Simulation summary

Ti2PtAl3 (space group Cmmm); r²SCAN; volume of the unit cell 184.2 Å³; number of formula units Z 2; volume per atom 15.35 Å³
2H-tungsten disulphide; GFN1-xTB (tight binding) (remark: doubtful: it relaxed to a cell whose proportions differ from the given one's by over 8%); unit cell volume 102.5 Å³; number of formula units Z 2
Ni3Sc8 (space group C2/m); r²SCAN; conventional cell volume (22 atoms) 428.6 Å³; volume per atom 19.48 Å³
Hf3NbCN3 (space group Amm2); r2SCAN+D3(BJ)-ATM; cell volume 184.7 Å³; number of atoms in the cell 16
CoFe4B2P (space group I4/mcm); r²SCAN; volume of the conventional unit cell 302.4 Å³; number of formula units Z 4; volume per atom 9.450 Å³
TaVGe4 (space group C2/m); HSE12s; unit-cell volume (12 atoms) 181.3 Å³
AlVCo3O6 (space group Cm); PBE+U; unit cell volume 251.9 Å³; number of atoms in the cell 22; volume per atom 11.45 Å³
Au4Ge (space group P4/nbm); r2SCAN+SOC; cell volume 184.9 Å³; number of atoms in the cell 10
Mg4CN4 (space group R-3m); r²SCAN; cell volume (hexagonal axes, Z = 3) 305.9 Å³; volume per atom 11.33 Å³
TiTaW2 (space group F-43m); HISS+SOC; volume of the unit cell (Z = 4) 261.0 Å³
C10H4F4O2 (space group P-1); r2SCAN+rVV10; volume of the unit cell 663.6 Å³; number of formula units Z 3
GaIr5Y2B2 (space group P4/mbm); r²SCAN; volume of the conventional unit cell (20 atoms) 286.6 Å³